Calculated properties

In$_4$As$_3$P in Pmm2, orthorhombic by r²SCAN+rVV10 and r²SCAN => electron Frohlich coupling 0.053, electron polaron binding 1.7 meV, hole Frohlich coupling 0.202, hole polaron binding 6.6 meV, mean longitudinal polar phonon 32 meV
BaCr(AsO$_4$)$_2$ in C2/m, monoclinic by HSE => sizes of the largest moments within atomic spheres (Cr) 1.70 μB
AgIn$_2$AsTe$_2$ in I$\bar{4}$m2, tetragonal by r²SCAN+rVV10 => vibrational free energy (50 K) 19 meV/atom, vibrational free energy (100 K) 11 meV/atom, vibrational free energy (200 K) -19 meV/atom, vibrational free energy (298 K) -61 meV/atom, vibrational free energy (600 K) -233 meV/atom, vibrational free energy (1000 K) -521 meV/atom
CsAuPaTe3 in Cmcm by r²SCAN+rVV10 => formation energy -1.00 eV per atom